Calculated properties

## ZnS2O7 (P-1)
r2SCAN results
elastic constant (C11): 88.6 GPa
elastic constant (C12): 23.7 GPa
elastic constant (C13): 23.7 GPa
elastic constant (C22): 62.9 GPa
elastic constant (C23): 26.8 GPa
elastic constant (C33): 58.3 GPa

## RbAgCl2 (P4/nmm)
LDA results
volume: 26 Å³ per atom

## SnGeS4 (P-42c)
PBEsol results
volume: 25 Å³ per atom

## RbAgHfTe3 (P21/m)
r2SCAN+rVV10 results
mean Bader basin volume (Rb): 28.5 Å³
mean Bader basin volume (Ag): 21.2 Å³
mean Bader basin volume (Hf): 15.1 Å³
mean Bader basin volume (Te): 41.9 Å³

## La8PdGe2 (C2/m)
r2SCAN results
electrons per atom (filled shells, Ge 4s): 1.4
band centre from the Fermi level (filled shells, Ge 4s): -8.02 eV
electrons per atom (filled shells, Ge 4p): 2.9
band centre from the Fermi level (filled shells, Ge 4p): -1.96 eV

## Cs2HgCdCl6 (Fm-3m)
r2SCAN+rVV10 results
energy of formation: -1.7 eV per atom

## MgSnSeTe (P63mc), lattice fixed to that of CdSnSeTe
rev-vdW-DF2 results
computed band gap: 0.8 eV

## orthorhombic tin sesquisulfide (001)/trigonal silica (01-11)
r2SCAN+rVV10 results
shortest distance across: 1.99 Å